Simulation summary

Formula; Space group; Theory; Result
GdNi2Hg; Pmma; r2SCAN; "principal EFG component V_zz at the Gd site 4.47 ×10²¹ V/m²; (V_xx − V_yy)/V_zz at the Gd site 0.28; unsigned quadrupole coupling constant (QCC) of Gd 137 MHz; highest ν_NQR(Gd) 69.6 MHz"
Cs3K3PbI8; R-3m; r2SCAN+rVV10; "principal EFG component V_zz at the Cs site -5.02 ×10²¹ V/m²; (V_xx − V_yy)/V_zz at the Cs site 0.20; unsigned quadrupole coupling constant (QCC) of Cs 0.416 MHz; highest ν_NQR(Cs) 0.089 MHz; principal EFG component V_zz at the K site 0.56 ×10²¹ V/m²; (V_xx − V_yy)/V_zz at the K site 0.35"
La5Sb2As2; Cmce; r2SCAN+rVV10; "principal EFG component V_zz at the Sb site -7.53 ×10²¹ V/m²; (V_xx − V_yy)/V_zz at the Sb site 0.85; unsigned quadrupole coupling constant (QCC) of Sb 98.9 MHz; highest ν_NQR(Sb) 26.8 MHz; principal EFG component V_zz at the As site -1.30 ×10²¹ V/m²; (V_xx − V_yy)/V_zz at the As site 0.00"
Cu2SiSe2S; Cmc2_1; r2SCAN; "principal EFG component V_zz at the Cu site 1.50 ×10²¹ V/m²; (V_xx − V_yy)/V_zz at the Cu site 0.54; unsigned quadrupole coupling constant (QCC) of Cu 7.97 MHz; highest ν_NQR(Cu) 4.18 MHz; principal EFG component V_zz at the Si site -3.23 ×10²¹ V/m²; (V_xx − V_yy)/V_zz at the Si site 0.72"
LaMg5Sb4; P-3m1; r2SCAN+rVV10; "principal EFG component V_zz at the La site -0.28 ×10²¹ V/m²; (V_xx − V_yy)/V_zz at the La site 0.00; unsigned quadrupole coupling constant (QCC) of La 1.37 MHz; highest ν_NQR(La) 0.294 MHz"
K2HfI2Br4; I4/mmm; r2SCAN+rVV10; "principal EFG component V_zz at the Br site 11.0 ×10²¹ V/m²; (V_xx − V_yy)/V_zz at the Br site 0.34; unsigned quadrupole coupling constant (QCC) of Br 81.8 MHz; highest ν_NQR(Br) 41.7 MHz"
SrAu6In2Al2; C2/m; r2SCAN; "principal EFG component V_zz at the Sr site 3.26 ×10²¹ V/m²; (V_xx − V_yy)/V_zz at the Sr site 0.17; unsigned quadrupole coupling constant (QCC) of Sr 24.0 MHz; highest ν_NQR(Sr) 4.00 MHz; principal EFG component V_zz at the In site 8.26 ×10²¹ V/m²; (V_xx − V_yy)/V_zz at the In site 0.06"
LaAlF6; Fm-3m; r2SCAN; "principal EFG component V_zz at the La site 0.00 ×10²¹ V/m²; principal EFG component V_zz at the Al site 0.00 ×10²¹ V/m²; principal EFG component V_zz at the F site 7.52 ×10²¹ V/m²; (V_xx − V_yy)/V_zz at the F site 0.00"
AgZrSnS4; Imma; r2SCAN; "principal EFG component V_zz at the Sn site -1.76 ×10²¹ V/m²; (V_xx − V_yy)/V_zz at the Sn site 0.48"
Ca2Pd3Ga4Si; P-4m2; r2SCAN; "principal EFG component V_zz at the Ca site 1.65 ×10²¹ V/m²; (V_xx − V_yy)/V_zz at the Ca site 0.30; unsigned quadrupole coupling constant (QCC) of Ca 1.63 MHz; highest ν_NQR(Ca) 0.347 MHz; principal EFG component V_zz at the Si site -2.56 ×10²¹ V/m²; (V_xx − V_yy)/V_zz at the Si site 0.00"
Cs2ZrTe3; Cmcm; r2SCAN+rVV10; "principal EFG component V_zz at the Cs site 5.93 ×10²¹ V/m²; (V_xx − V_yy)/V_zz at the Cs site 0.67; unsigned quadrupole coupling constant (QCC) of Cs 0.492 MHz; highest ν_NQR(Cs) 0.100 MHz; principal EFG component V_zz at the Zr site -3.47 ×10²¹ V/m²; (V_xx − V_yy)/V_zz at the Zr site 0.80"
Rb2LiCoBr6; P-3m1; r2SCAN+U+rVV10; "principal EFG component V_zz at the Rb site 1.46 ×10²¹ V/m²; (V_xx − V_yy)/V_zz at the Rb site 0.11; unsigned quadrupole coupling constant (QCC) of Rb 4.72 MHz; highest ν_NQR(Rb) 2.37 MHz; principal EFG component V_zz at the Li site 0.027 ×10²¹ V/m²; (V_xx − V_yy)/V_zz at the Li site 0.10"
La2RuRhP2O2; P-4m2; r2SCAN; "principal EFG component V_zz at the P site -3.20 ×10²¹ V/m²; (V_xx − V_yy)/V_zz at the P site 0.62"
WMo2Al8; C2/m; r2SCAN; "principal EFG component V_zz at the W site -29.3 ×10²¹ V/m²; (V_xx − V_yy)/V_zz at the W site 0.01; principal EFG component V_zz at the Mo site -10.3 ×10²¹ V/m²; (V_xx − V_yy)/V_zz at the Mo site 0.41; unsigned quadrupole coupling constant (QCC) of Mo 5.46 MHz; highest ν_NQR(Mo) 1.59 MHz"
FeTa2S5; Cmcm; r2SCAN+rVV10; "principal EFG component V_zz at the Fe site 5.98 ×10²¹ V/m²; (V_xx − V_yy)/V_zz at the Fe site 0.21; principal EFG component V_zz at the Ta site 6.64 ×10²¹ V/m²; (V_xx − V_yy)/V_zz at the Ta site 0.76; unsigned quadrupole coupling constant (QCC) of Ta 509 MHz; highest ν_NQR(Ta) 102 MHz"
LiRh3Sn5; Pbcm; r2SCAN; "principal EFG component V_zz at the Li site 0.18 ×10²¹ V/m²; (V_xx − V_yy)/V_zz at the Li site 0.20; unsigned quadrupole coupling constant (QCC) of Li 0.175 MHz; highest ν_NQR(Li) 0.088 MHz"